Task: estimate the PBE result for Zr3Bi in I-4.
Answer: unit cell volume 776.3 Å³ and number of formula units Z 8